{"compound": "DyMoB₄", "space_group": "Pbam, no. 55", "system": "(211) facet, DyMoB₄ termination above DyMoB₄", "method": "r²SCAN", "remark": "4f levels left out", "isotropic surface stress f (tensile positive) [N/m]": 2.1}
{"compound": "Ca₃Ag₃Al", "space_group": "C2/m, no. 12", "system": "(100) facet, Ca termination above Ag", "method": "r²SCAN", "isotropic surface stress f (tensile positive) [N/m]": -0.1}
{"compound": "TiP-type HfP", "system": "(101̄1) facet, a half layer of P termination above P and Hf", "method": "r²SCAN", "isotropic surface stress f (tensile positive) [N/m]": 1.3}
{"compound": "brookite TiO2", "space_group": "Pbca", "system": "(010) surface, ending in O over Ti", "method": "r²SCAN", "isotropic surface stress f (tensile positive) [N/m]": -2.8}
{"compound": "LaYCuSi3", "space_group": "Fmmm", "system": "(111) surface, ending in CuSi over LaY", "method": "r²SCAN", "isotropic surface stress f (tensile positive) [N/m]": 0.7}
{"compound": "Mg₂Rh", "space_group": "I4/mmm, no. 139", "system": "(101) facet, a half layer of Rh termination above Mg", "method": "r²SCAN", "isotropic surface stress f (tensile positive) [N/m]": 0.8}
{"compound": "Hf₃TiSb₂", "space_group": "Immm, no. 71", "system": "(101) facet, a half layer of Hf termination above Sb", "method": "r²SCAN", "isotropic surface stress f (tensile positive) [N/m]": 2.2}
{"compound": "ZnAlON", "space_group": "Pmc2₁, no. 26", "system": "(010) facet, O termination above Al", "method": "r²SCAN", "isotropic surface stress f (tensile positive) [N/m]": -1.9}
{"compound": "L12 Ni₃Cu", "system": "(111) facet, Ni₃Cu termination above Ni₃Cu", "method": "r²SCAN", "isotropic surface stress f (tensile positive) [N/m]": 2.3}
{"compound": "NaCl-type HoPo", "system": "(100) facet, HoPo termination above HoPo", "method": "r²SCAN+rVV10", "isotropic surface stress f (tensile positive) [N/m]": 4.2}
{"compound": "orthorhombic TiNiSi", "system": "(001) facet, Ti termination above Si", "method": "r²SCAN", "isotropic surface stress f (tensile positive) [N/m]": 2.6}
{"compound": "Bi₃InMo₂O₁₂", "space_group": "C2/c, no. 15", "system": "(110) facet, O termination above O, Mo, a half layer of O, O, O, Bi and Bi", "method": "r²SCAN", "isotropic surface stress f (tensile positive) [N/m]": -0.1}